{"compound": "NaCuSe", "space_group": "Cmcm", "system": "at 6 GPa", "method": "r2SCAN", "distance from Se to its farthest first-shell neighbor [Å]": 2.260, "volume strain εV [%]": -15.07}